Computed values

orthorhombic Rh₂S₃ in #60
functional: r2SCAN
energy of cohesion: 4.57 eV/atom
experimental value: cohesive energy 4.61 eV per atom

beta-MgMoO4 in C2/m, on the r2SCAN structure
functional: RPA
energy of cohesion: 5.30 eV/atom

cubic ZrB₁₂ in #225
functional: r2SCAN
energy of cohesion: 6.36 eV/atom

YbIn3 in Pm-3m
functional: r2SCAN+rVV10
energy of cohesion: 3.05 eV/atom

orthorhombic MgNb₂O₆ in #60
functional: r2SCAN+rVV10
energy of cohesion: 6.64 eV/atom

MnWO4 in P2/c
functional: r2SCAN
energy of cohesion: 6.06 eV/atom

orthorhombic ZnSb in #61
functional: r2SCAN+rVV10
energy of cohesion: 2.29 eV/atom